Q: What does HSE06+D3(BJ) give for C16H4I4P4 (space group P-1) (at 1.5 GPa)?
A: The theoretical smallest direct gap is 1.764 eV.